According to r²SCAN, a ScBeB(10-13) slab [P63/mmc, no. 194] (remark: perhaps lowered by a distortion) has a γ_surf of 2.00 J m⁻².
According to r2SCAN+rVV10, K2NiAs2 [Cmcm, no. 63] has a 44 component of the elastic stiffness tensor in Voigt notation of 22.2 GPa, a 55 component of the elastic stiffness tensor in Voigt notation of 13.9 GPa and a 66 component of the elastic stiffness tensor in Voigt notation of 18.0 GPa.